tetragonal ZnBeTe2 (space group P-4m2, no. 115), temperature: 300 by hybrid DFT (HSE06) -> phonon thermal conductivity in the direction of highest conductivity at 300 K from HSE06 Boltzmann transport calculations 17.51 W/(m·K), directionally averaged lattice thermal conductivity κL of the isotopically pure crystal at 300 K from the HSE06 phonon BTE 16.43 W/(m·K), fractional four-phonon scattering rate Γ4/Γ_tot of heat-carrying phonons at 300 K from the HSE06 Boltzmann transport equation (BTE) 10.7 %, thermal-conductivity-weighted median phonon mean free path at 300 K from HSE06 BTE calculations 209.3 nm, a-axis lattice thermal conductivity at 300 K (BTE, HSE06) 17.51 W/(m·K), lattice thermal conductivity along the b axis at 300 K from the Boltzmann transport equation with HSE06 17.51 W/(m·K)
orthorhombic Pt2PdSi (space group Cmcm, no. 63) by DFT (r2SCAN) -> unscreened Drude plasma energy 5.30 eV, lowest bare plasma energy over all polarisations 4.93 eV, position of the lowest plasmon resonance 18.64 eV, localized surface plasmon resonance quality factor −ε1/ε2 at 633 nm 0.20, solar absorptivity of the opaque material 39 %, fraction of daylight transmitted by a 10-nm-thick film 27 %
layered perovskite Sr2Nb2O7 (space group Cmc2_1, no. 36) by DFT (r2SCAN) -> electron Fröhlich coupling constant 3.90, electron-polaron binding energy Eb 261 meV, averaged LO-phonon energy ELO 65 meV
monoclinic C6H12O4S (space group P2_1, no. 4) by r²SCAN+rVV10 -> 2p-projected electron count per C site in the occupied bands 2.7, occupied C 2p band center relative to the valence band maximum -5.90 eV, 1s-projected electron count per H site in the occupied bands 0.6, occupied H 1s band center relative to the valence band maximum -6.10 eV, 2p-projected electron count per O site in the occupied bands 4.7, occupied O 2p band center relative to the valence band maximum -4.68 eV
alpha-As2Te3 (space group C2/m), temperature: 300 by Boltzmann equation in PET-MAD, on a structure that the potential relaxed and DFT didn't -> average phonon thermal conductivity at 300 K from Boltzmann transport with an ML potential 1.32 W/(m·K), κph at 300 K along the most thermally conductive direction, from the BTE using a machine learning potential (MLP) 2.93 W/(m·K), lowest directional lattice thermal conductivity at 300 K from the Boltzmann transport equation with a machine-learning interatomic potential 0.39 W/(m·K), ratio of maximum to minimum directional lattice thermal conductivity at 300 K from the Boltzmann transport equation with a machine learning interatomic potential 7.59, orientation-averaged phonon thermal conductivity at 300 K excluding phonon-isotope scattering (BTE with MLIP force constants) 1.33 W/(m·K), MLIP-BTE average phonon linewidth normalized by frequency at 300 K 2.28 % [measured: thermal conductivity 2.5 W/(m K) (298 K)]
Mg on a Si (111) substrate by DFT (r2SCAN) -> interfacial energy 0.42 J/m2
Ba4Mn3CmO12 (space group C2/m) by r²SCAN+U shifted to the HSE06 gap -> calculated absorption threshold measured from the band-gap energy 0.71 eV, photon energy at which the direct absorption coefficient reaches 10 μm⁻¹ 2.43 eV, optical absorption coefficient for vertical transitions at a wavelength of 589 nm 0.083 per μm, ideal solar conversion efficiency of a 0.5 micron thick PV cell without phonon-assisted absorption 16.0 %
KTaO3/CaSnO3 interface on a (001) KNbO3 substrate by a dielectric-dependent hybrid + SOC -> band offset VBM(first layer) − VBM(second layer) 0.619 eV, calculated energy gap of the first layer 3.755 eV, calculated energy gap of the second layer 4.792 eV
orthorhombic MoAl (space group Pmma, no. 51) by HISS -> DOS near EF (about ±0.2 eV) 0.476 states/eV per atom, mean Fermi velocity ⟨vF⟩ 5.359 10⁵ m/s
orthorhombic MnCo3Al2 (space group Cmmm, no. 65), P = 8 GPa by DFT (PBEsol) -> net magnetization 0.68 Bohr magnetons per atom
rhombohedral MgPt3O8 (space group R-3m, no. 166) by r²SCAN+rVV10 -> density of states at the Fermi level 0.11 per eV per atom
triclinic LiW2O4Br5 (space group P-1, no. 2), (100) surface plane by r²SCAN+rVV10 (remark: perhaps lowered by a distortion) -> surface formation energy 0.12 J/m2